First-principles data

Calculations on tetragonal NaPtIn5 (space group P4/mmm) with r²SCAN yield a nearest-neighbour Pt–In distance of 2.80 angstrom, a shortest In–In bond length of 3.07 angstrom and a nearest-neighbour Na–In distance of 3.21 angstrom. With r²SCAN, we obtain for Ba2YCu2InO7 (space group P4/mmm) a nearest-neighbour Cu–O distance of 1.91 angstrom, a nearest-neighbour In–O distance of 2.01 angstrom, a nearest-neighbour Y–O distance of 2.39 angstrom and a nearest-neighbour Ba–O distance of 2.62 angstrom. Calculations on triclinic Tl2HgPu3O12 (space group P-1) with r²SCAN+U yield a nearest-neighbour Pu–O distance of 1.76 angstrom, a nearest-neighbour Hg–O distance of 2.02 angstrom and a nearest-neighbour Tl–O distance of 2.67 angstrom. With r²SCAN, we obtain for SrSc4Pd5 (space group P4/mmm) a nearest-neighbour Sc–Pd distance of 2.75 angstrom and a nearest-neighbour Sr–Pd distance of 3.30 angstrom. Calculations on monoclinic Ba2CuMoO6 (space group C2/m) with r²SCAN yield a nearest-neighbour Mo–O distance of 1.91 angstrom, a nearest-neighbour Cu–O distance of 1.95 angstrom and a nearest-neighbour Ba–O distance of 2.70 angstrom. With r²SCAN+rVV10, we obtain for tetragonal Tl2MgGeSe4 (space group I-42m) a nearest-neighbour Ge–Se distance of 2.38 angstrom, a nearest-neighbour Mg–Se distance of 2.60 angstrom and a shortest Tl–Tl bond length of 3.29 angstrom. Calculations on URu2Si2 (space group I4/mmm) with r²SCAN yield a nearest-neighbour Ru–Si distance of 2.38 angstrom and a nearest-neighbour U–Ru distance of 3.17 angstrom. With r²SCAN, we obtain for rhombohedral Sc3CrS6 (space group R-3) a nearest-neighbour Cr–S distance of 2.43 angstrom and a nearest-neighbour Sc–S distance of 2.55 angstrom. With r²SCAN, we obtain for orthorhombic WFeP (space group Pnma) a nearest-neighbour Fe–P distance of 2.19 angstrom and a nearest-neighbour W–P distance of 2.43 angstrom. With r²SCAN+U, we obtain for Mn3VSb2(PO4)6 (space group R3) a nearest-neighbour P–O distance of 1.50 angstrom, a nearest-neighbour Mn–O distance of 1.85 angstrom, a nearest-neighbour V–O distance of 1.87 angstrom and a nearest-neighbour Sb–O distance of 2.04 angstrom. With r²SCAN, we obtain for orthorhombic ordered Mg1.5Zn1.5Pd (space group Cmcm) a nearest-neighbour Pd–Zn distance of 2.56 angstrom, a nearest-neighbour Mg–Zn distance of 2.74 angstrom and a nearest-neighbour Mg–Pd distance of 2.77 angstrom. Calculations on monoclinic Pd8SbAs2 (space group C2/m) with r²SCAN yield a nearest-neighbour Pd–As distance of 2.43 angstrom and a nearest-neighbour Pd–Sb distance of 2.68 angstrom. Calculations on trigonal Hf2Ni4ZnGa (space group P-3m1) with r²SCAN yield a nearest-neighbour Ni–Ga distance of 2.43 angstrom, a nearest-neighbour Ni–Zn distance of 2.43 angstrom and a nearest-neighbour Hf–Ni distance of 2.66 angstrom. With r²SCAN, we obtain for orthorhombic Ca3Pt2Ge2 (space group Pbcm) a nearest-neighbour Pt–Ge distance of 2.54 angstrom, a nearest-neighbour Ca–Pt distance of 3.00 angstrom and a nearest-neighbour Ca–Ge distance of 3.02 angstrom. Calculations on La2Ni5Cu5 (space group Pmmm) with r²SCAN yield a shortest Ni–Ni bond length of 2.45 angstrom, a nearest-neighbour Ni–Cu distance of 2.47 angstrom and a nearest-neighbour La–Ni distance of 2.86 angstrom. With r²SCAN, we obtain for cubic VNiRuAl (space group F-43m) a nearest-neighbour Ni–Al distance of 2.55 angstrom, a nearest-neighbour V–Ni distance of 2.55 angstrom and a nearest-neighbour V–Ru distance of 2.55 angstrom.